TaSbS₄ (P2/m) / r2SCAN+rVV10 / E_hull: 31 meV per atom / atomization energy per atom: 4.63 eV atom⁻¹ / DOS at EF: 0.15 per eV per atom / bare Sommerfeld coefficient: 2.16 mJ/(mol K²) / density ρ: 5.18 g/cm^3 / formation energy per atom including spin-orbit coupling: -0.719 eV atom⁻¹